Computed values

Q: What does r2SCAN+rVV10 give for HoOI [P4/nmm, tetragonal]?
A: The volume of the conventional unit cell is 138.6 Å³ and the number of atoms in the cell is 6.

Task: estimate the r2SCAN meta-GGA result for Mo6HfCs8O24 [C2/m, monoclinic].
Answer: volume of the conventional unit cell 1600 Å³ and number of formula units Z 2

Q: What does r2SCAN meta-GGA give for Co2FeZr [R-3m, rhombohedral]?
A: The volume of the conventional unit cell (hexagonal axes) is 491.8 Å³ and the number of atoms in the cell is 36.

Q: What does MACE-MPA-0 (machine-learned potential) give for ordered Sn0.5Si0.5O2 [Cmmm, orthorhombic]?
A: The volume of the conventional unit cell is 122.6 Å³ and the number of atoms in the cell is 12.

Q: What does optB86b-vdW give for GaY [Cmcm, orthorhombic]?
A: The volume of the conventional unit cell (Z = 4) is 188.2 Å³ and the volume per atom is 23.52 Å³.

Q: What does DFT (PBEsol) give for ZnAuIrZr [I-4m2, tetragonal]?
A: The volume of the conventional unit cell is 128.6 Å³, the number of formula units Z is 2 and the volume per atom is 16.07 Å³.

Q: What does PET-OMATPES (a learned potential that was trained on r2SCAN), at its own relaxed structure and not DFT's give for FeB-type MnB [Pnma, orthorhombic]?
A: The volume of the conventional unit cell (8 atoms) is 66.72 Å³.

Task: estimate the rev-vdW-DF2 result for AlAu2 [P-62m, hexagonal].
Answer: volume of the conventional unit cell 150.2 Å³ and number of atoms in the cell 9

Q: What does r2SCAN meta-GGA give for KSr2SbO [P4/mmm]?
A: The volume of the conventional unit cell (5 atoms) is 135.3 Å³.

Q: What does PET-OMAD-S (machine-learned potential) give for TaSn [P63/mmc]?
A: The volume of the conventional unit cell (4 atoms) is 106.5 Å³ and the volume per atom is 26.63 Å³.

Q: What does DFT (PBEsol) give for Sn3Au3AgIn2 [P3m1, trigonal]?
A: The volume of the conventional unit cell is 208.3 Å³ and the number of formula units Z is 1.

Q: What does r2SCAN+D3 give for sursassite (Mn2Al3Si3O14H3) (remark: D3 may have made this false)?
A: The volume of the conventional unit cell is 449.5 Å³ and the number of atoms in the cell is 50.

Task: estimate the SevenNet-l3i5 (machine-learned potential) result for Pt3Au3NiSn [Amm2].
Answer: volume of the conventional unit cell 267.8 Å³, number of formula units Z 2 and volume per atom 16.74 Å³

Q: What does r2SCAN meta-GGA give for GaBP2 [R3m, rhombohedral]?
A: The volume of the conventional unit cell (hexagonal axes) is 190.0 Å³, the number of formula units Z is 3 and the volume per atom is 15.84 Å³.

Task: estimate the SevenNet-0+D3(BJ) (machine-learned potential) result for BiSb3Te6 [R3m, rhombohedral].
Answer: volume of the conventional unit cell (hexagonal axes, Z = 3) 956.6 Å³

Task: estimate the r2SCAN meta-GGA result for MnPdZn [P4/mmm].
Answer: volume of the conventional unit cell (Z = 4) 171.5 Å³

Task: estimate the r2SCAN meta-GGA result for RhCoAs [Pnma, orthorhombic].
Answer: volume of the conventional unit cell (12 atoms) 155.2 Å³

Q: What does MACE-MPA-0 (machine-learned potential) give for As2Te3 [R-3c, rhombohedral]?
A: The volume of the conventional unit cell (hexagonal axes) is 910.3 Å³ and the number of formula units Z is 6.

Q: What does r2SCAN+rVV10 give for SbSeI [P3m1]?
A: The volume of the conventional unit cell is 98.37 Å³ and the number of formula units Z is 1.

Q: What does DFT (PBEsol) give for PdVSi [P63/mmc, hexagonal]?
A: The volume of the conventional unit cell (Z = 2) is 80.19 Å³.

Task: estimate the r2SCAN+rVV10 result for Au2Cs3I7 [I4/mmm, tetragonal].
Answer: volume of the conventional unit cell (Z = 2) 987.6 Å³

Q: What does BEEF-vdW give for MgCd3S3Se [Pmmm]?
A: The volume of the conventional unit cell is 170.2 Å³ and the number of atoms in the cell is 8.

Q: What does r2SCAN meta-GGA give for IrRuO4 [Cmmm, orthorhombic]?
A: The volume of the conventional unit cell (12 atoms) is 127.1 Å³.

Task: estimate the SevenNet-0 (machine-learned potential) result for Al4Fe5Si [P4/mmm, tetragonal].
Answer: volume of the conventional unit cell 115.8 Å³ and number of formula units Z 1